Calculated properties

According to HSE06 hybrid DFT, the Hf–C complex (HfSi–CSi) in β-silicon nitride (space group P63/m, #176) (remark: shallow levels aren't counted) has a maximum stable charge of 1 e.

According to HSE06 hybrid DFT, Y on the Hf site (YHf) in hafnon (hafnium silicate) (remark: shallow levels aren't counted) has a maximum stable charge of 0 e and a q_min (most negative stable charge) of -1 e.

At the HSE06 hybrid DFT level, the Pt–As complex (PtSi–AsSi) in diamond cubic silicon (remark: shallow levels aren't counted) shows a maximum stable charge of 1 e and a q_min (most negative stable charge) of -1 e.

At the HSE06 hybrid DFT level, the Zn–S complex (ZnAl–SN) in wurtzite aluminum nitride (space group P63mc, #186) (remark: shallow levels aren't counted) shows a maximum stable charge of 1 e and a q_min (most negative stable charge) of 0 e.